First-principles data

1. AgH₂N [P4̄2₁m]: r²SCAN+D3(BJ) volume per atom 9.1 Å3/atom